{"compound": "MoCr₁₄O₂₄", "space_group": "#2", "method": "r²SCAN+U shifted to the HSE06 gap", "calculated onset above band gap [eV]": 0.07, "onset of direct absorption at 10 per μm [eV]": 4.22, "direct absorption at 589 nm [per μm]": 2.2, "efficiency of an ideal solar cell 0.5 μm thick by direct absorption [%]": 19.6}
{"compound": "ZrAgLiSe₃", "space_group": "#11", "method": "r²SCAN shifted to the HSE06 gap", "calculated onset above band gap [eV]": 0.26, "onset of direct absorption at 10 per μm [eV]": 2.02, "direct absorption at 589 nm [per μm]": 13, "efficiency of an ideal solar cell 0.5 μm thick by direct absorption [%]": 22.8}
{"compound": "Tl3Sc2SbS6", "space_group": "C2/m", "method": "r²SCAN shifted to the HSE06 gap", "calculated onset above band gap [eV]": 0.43, "onset of direct absorption at 10 per μm [eV]": 2.12, "direct absorption at 589 nm [per μm]": 9.5, "efficiency of an ideal solar cell 0.5 μm thick by direct absorption [%]": 20.4}
{"compound": "ZrAuKTe₃", "space_group": "#11", "method": "r²SCAN+rVV10 shifted to the HSE06 gap", "calculated onset above band gap [eV]": 0.46, "onset of direct absorption at 10 per μm [eV]": 1.55, "direct absorption at 589 nm [per μm]": 13, "efficiency of an ideal solar cell 0.5 μm thick by direct absorption [%]": 8.1}
{"compound": "RaMgBiH", "space_group": "P3m1", "method": "r²SCAN+rVV10 shifted to the HSE06 gap", "calculated onset above band gap [eV]": 0.17, "onset of direct absorption at 10 per μm [eV]": 2.37, "direct absorption at 589 nm [per μm]": 0.00, "efficiency of an ideal solar cell 0.5 μm thick by direct absorption [%]": 17.2}
{"compound": "CsRuS2", "space_group": "C2/m", "method": "r²SCAN+rVV10 shifted to the HSE06 gap", "calculated onset above band gap [eV]": 0.14, "onset of direct absorption at 10 per μm [eV]": 1.28, "efficiency of an ideal solar cell 0.5 μm thick by direct absorption [%]": 28.3}
{"compound": "YAuTe2", "space_group": "R3m", "method": "r²SCAN+rVV10 shifted to the HSE06 gap", "calculated onset above band gap [eV]": 0.18, "onset of direct absorption at 10 per μm [eV]": 2.00, "direct absorption at 589 nm [per μm]": 16, "efficiency of an ideal solar cell 0.5 μm thick by direct absorption [%]": 26.1}
{"compound": "SnMnSr₃O₇", "space_group": "#107", "method": "r²SCAN+U shifted to the HSE06 gap", "calculated onset above band gap [eV]": 0.35, "onset of direct absorption at 10 per μm [eV]": 2.80, "direct absorption at 589 nm [per μm]": 0.054, "efficiency of an ideal solar cell 0.5 μm thick by direct absorption [%]": 16.1}
{"compound": "BaPdThSe3", "space_group": "Cmcm", "method": "r²SCAN+rVV10 shifted to the HSE06 gap", "calculated onset above band gap [eV]": 0.47, "onset of direct absorption at 10 per μm [eV]": 2.65, "direct absorption at 589 nm [per μm]": 3.7, "efficiency of an ideal solar cell 0.5 μm thick by direct absorption [%]": 19.9}
{"compound": "Mg₃Mn₅O₁₆B₄", "space_group": "#1", "method": "r²SCAN+U shifted to the HSE06 gap", "calculated onset above band gap [eV]": 0.01, "onset of direct absorption at 10 per μm [eV]": 2.35, "direct absorption at 589 nm [per μm]": 0.00, "efficiency of an ideal solar cell 0.5 μm thick by direct absorption [%]": 16.4}
{"compound": "Er₂TbSmN₄", "space_group": "#10", "method": "r²SCAN shifted to the HSE06 gap", "remark": "4f levels left out", "calculated onset above band gap [eV]": 0.29, "onset of direct absorption at 10 per μm [eV]": 1.24, "direct absorption at 589 nm [per μm]": 22, "efficiency of an ideal solar cell 0.5 μm thick by direct absorption [%]": 21.4}
{"compound": "TaIrZnO₆", "space_group": "#102", "method": "r²SCAN shifted to the HSE06 gap", "calculated onset above band gap [eV]": 0.06, "onset of direct absorption at 10 per μm [eV]": 1.62, "direct absorption at 589 nm [per μm]": 16, "efficiency of an ideal solar cell 0.5 μm thick by direct absorption [%]": 29.3}
{"compound": "Mn₅Sr₆O₁₅", "space_group": "#155", "method": "r²SCAN+U shifted to the HSE06 gap", "calculated onset above band gap [eV]": 0.09, "onset of direct absorption at 10 per μm [eV]": 3.72, "direct absorption at 589 nm [per μm]": 0.00, "efficiency of an ideal solar cell 0.5 μm thick by direct absorption [%]": 5.7}
{"compound": "CrSrRbO₄", "space_group": "#11", "method": "r²SCAN+U shifted to the HSE06 gap", "calculated onset above band gap [eV]": 0.25, "onset of direct absorption at 10 per μm [eV]": 5.08, "direct absorption at 589 nm [per μm]": 0.00, "efficiency of an ideal solar cell 0.5 μm thick by direct absorption [%]": 6.1}
{"compound": "SnCdCs₂Te₄", "space_group": "#121", "method": "r²SCAN+rVV10 shifted to the HSE06 gap", "calculated onset above band gap [eV]": 0.73, "onset of direct absorption at 10 per μm [eV]": 2.53, "direct absorption at 589 nm [per μm]": 0.00, "efficiency of an ideal solar cell 0.5 μm thick by direct absorption [%]": 10.5}
{"compound": "Nb₂Tl₄S₁₁", "space_group": "#2", "method": "r²SCAN+rVV10 shifted to the HSE06 gap", "calculated onset above band gap [eV]": 0.08, "onset of direct absorption at 10 per μm [eV]": 2.27, "direct absorption at 589 nm [per μm]": 3.7, "efficiency of an ideal solar cell 0.5 μm thick by direct absorption [%]": 23.3}